Calculated properties

Q: What does r²SCAN give for ScCeSi3 [Cmcm]?
A: The Si 3p electron count per atom (filled states) is 2.9 and the occupied Si 3p band center relative to the Fermi level is -3.73 eV.

Q: What does r²SCAN give for Ca3Cu7Al2 [R-3m]?
A: The Cu 3d electron count per atom (filled states) is 9.8, the occupied Cu 3d band center relative to the Fermi level is -3.26 eV, the Al 3p electron count per atom (filled states) is 2.8 and the occupied Al 3p band center relative to the Fermi level is -3.30 eV.

Q: What does r²SCAN give for In5ZnZr6 [Cmmm]?
A: The Zr 4d electron count per atom (filled states) is 3.2, the occupied Zr 4d band center relative to the Fermi level is -1.53 eV, the Zn 3d electron count per atom (filled states) is 9.9, the occupied Zn 3d band center relative to the Fermi level is -7.10 eV, the In 5s electron count per atom (filled states) is 1.1 and the occupied In 5s band center relative to the Fermi level is -6.14 eV.

Q: What does r²SCAN give for Y7Pt2Bi2 [Imm2]?
A: The Y 4d electron count per atom (filled states) is 2.0, the occupied Y 4d band center relative to the Fermi level is -1.88 eV, the Pt 5d electron count per atom (filled states) is 8.9, the occupied Pt 5d band center relative to the Fermi level is -3.52 eV, the Bi 6s electron count per atom (filled states) is 1.6 and the occupied Bi 6s band center relative to the Fermi level is -11.08 eV.

Q: What does r2SCAN+U give for LaMoP2O8 [P-3m1]?
A: The P 3p electron count per atom (filled states) is 1.0, the VBM-referenced center of mass of the occupied P 3p partial DOS is -6.15 eV, the O 2p electron count per atom (filled states) is 5.0 and the VBM-referenced center of mass of the occupied O 2p partial DOS is -3.88 eV.

Task: estimate the r2SCAN+rVV10 result for GaSbTe3 [P21/m].
Answer: Ga 4s electron count per atom (filled states) 1.2, VBM-referenced center of mass of the occupied Ga 4s partial DOS -7.24 eV, Ga 4p electron count per atom (filled states) 1.9, Sb 5s electron count per atom (filled states) 1.9, VBM-referenced center of mass of the occupied Sb 5s partial DOS -8.81 eV and Sb 5p electron count per atom (filled states) 2.7

Q: What does r²SCAN give for Cu6PtPd [P4/mmm]?
A: The Pd 4d electron count per atom (filled states) is 9.5, the occupied Pd 4d band center relative to the Fermi level is -2.95 eV, the Pt 5d electron count per atom (filled states) is 9.3, the occupied Pt 5d band center relative to the Fermi level is -3.16 eV, the Cu 3d electron count per atom (filled states) is 9.8 and the occupied Cu 3d band center relative to the Fermi level is -2.49 eV.

Q: What does r²SCAN give for Al3RhMg3Si2 [P-62m]?
A: The Rh 4d electron count per atom (filled states) is 8.7, the occupied Rh 4d band center relative to the Fermi level is -2.74 eV, the Al 3p electron count per atom (filled states) is 2.4, the occupied Al 3p band center relative to the Fermi level is -3.85 eV, the Si 3p electron count per atom (filled states) is 3.6 and the occupied Si 3p band center relative to the Fermi level is -2.91 eV.